Calculated properties

Task: estimate the DFT (r2SCAN) result for SrIrZn2 [Cmcm].
Answer: cell volume V 341.8 Å³ and number of atoms in the cell 16

Task: estimate the DFT (r2SCAN) result for NaBaP [P-62m].
Answer: conventional cell volume 256.3 Å³ and number of formula units Z 3